[isotropic Eliashberg theory in r2SCAN] Hf3BN2 (space group Cmcm): isotropic Eliashberg Tc = 2.4 K